Crystal & Space group & Case & Functional & Remark & Result \\
\hline
orthorhombic YZr2Ni3InBi2 & Imm2, orthorhombic & temperature: 900, bands: hse06, carriers: electrons, doping: 19 & perturbation theory (r2SCAN) & - & electronic permittivity, as AMSET was given it 21.0 \\
orthorhombic Hg3CdSe2Te2 & Pmm2, orthorhombic & cell parameters taken from Hg3ZnSe2Te2 & DFT-HSE06 & - & calculated smallest direct gap 0.300 eV \\
monoclinic ZrSe2I2 & C2/m, monoclinic & -1% biaxial strain parallel to (001) & rVV10 & - & lowest optical phonon at the zone centre (negative if imaginary) 44.94 cm⁻¹ \\
MoO2Te & P-1 & - & r2SCAN+U & - & elastic constant (C44) 35.4 GPa; elastic constant (C55) 21.3 GPa; elastic constant (C66) 46.4 GPa; elastic constant (C14) 37.7 GPa; elastic constant (C15) -11.9 GPa; elastic constant (C16) -9.7 GPa \\
rhombohedral Y2AsPO6 & R3m, rhombohedral & cell parameters taken from Sc2AsPO6 & DFT-HSE06 & - & calculated smallest direct gap 5.125 eV \\
tetragonal Au8Sb & I4/mmm, tetragonal & - & DFT-r2SCAN & - & shear modulus 10.1 GPa; Young's modulus 29.7 GPa; Poisson ratio 0.46; density 17.1 g/cm³; hydrostatic bulk modulus 135 GPa; universal anisotropy index 0.55 \\
FePd4Cu4 & I4/mmm & - & DFT-r2SCAN & - & nearest neighbours (Fe–Pd) 2.50 Å; nearest neighbours (Cu–Cu) 2.56 Å \\
LiY(CN2)2 & Pbcn & holes & HSE06 + spin-orbit coupling & - & highest power factor over relaxation time (600 K) 25 ×10¹⁰ W/(m K² s); highest power factor over relaxation time (900 K) 33 ×10¹⁰ W/(m K² s) \\
triclinic Hf15SiO32 & P1, triclinic & - & DFT-HSE06 & - & calculated band gap with spin-orbit coupling 6.05 eV \\
rhombohedral MgHfSn2 & R-3m, rhombohedral & - & DFT-r2SCAN & - & states at Fermi level with spin-orbit coupling 0.36 per eV per atom \\
orthorhombic Nb4CAs2 & Pbam, orthorhombic & - & DFT-r2SCAN & - & mean Bader charge (Nb) 1.11 e; mean Bader charge (C) -1.89 e; mean Bader charge (As) -1.27 e \\
orthorhombic Ba3VO6 & Cmc21, orthorhombic & - & r2SCAN shifted to the HSE06 gap & - & onset of direct absorption at 10 per μm 1.25 eV; efficiency of an ideal solar cell 0.5 μm thick by direct absorption 28.3 % \\
orthorhombic Pd3BiP & Imma, orthorhombic & - & DFT-r2SCAN & - & states at the Fermi level per eV per atom of its element (Pd 4d) 0.21; states at the Fermi level per eV per atom of its element (Bi 6s) 0.016; states at the Fermi level per eV per atom of its element (Bi 6p) 0.52; states at the Fermi level per eV per atom of its element (P 3p) 0.34 \\
W(110)/La2O3(0001) stack & - & - & r2SCAN+rVV10 & - & spacing 1.49 Å \\
tetragonal RaBe2As2 & I4/mmm, tetragonal & - & r2SCAN shifted to the HSE06 gap & - & calculated onset above band gap 0.18 eV; onset of direct absorption at 10 per μm 2.67 eV; direct absorption at 589 nm 3.1 per μm; efficiency of an ideal solar cell 0.5 μm thick by direct absorption 23.5 % \\
monoclinic ZnIn2Se2S2 & C2, monoclinic & - & r2SCAN+rVV10 & without LO-TO splitting & highest zone-center phonon frequency 316 cm-1 \\
RbZr2OTe2 & P4/mmm & - & r2SCAN+rVV10 & - & net magnetic moment 0.0 μB/atom \\
Im-3m Mo(110) on P-3m1 SrMg2Sb2(0001) & - & - & r2SCAN+rVV10 & - & shortest distance across 2.67 Å; interface dipole 1.77 eV \\
hexagonal LaIrPt & P-6m2, hexagonal & - & GAM & - & bulk modulus 99 GPa \\
In3Zr4SnTe4 & Pmmm & - & DFT-r2SCAN & - & formation energy -0.7 eV/atom \\
Ti4MoC4 & I4/m & - & DFT-r2SCAN & - & elastic constant (C11) 478 GPa; elastic constant (C12) 93.9 GPa; elastic constant (C13) 126 GPa; elastic constant (C33) 420 GPa; elastic constant (C44) 128 GPa; elastic constant (C66) 182 GPa \\
cubic SrCu3Zr4O12 & Im-3, cubic & - & r2SCAN+U & - & largest spin moment within a sphere 0.69 μB \\
Cr2GeSe4 & Pnma & - & DFT-r2SCAN & - & magnetisation 0.45 T; spin polarisation at Fermi level 92 % \\
trigonal Ba2RhZn6 & P-3m1, trigonal & - & DFT-r2SCAN & - & formation energy -0.2 eV/atom \\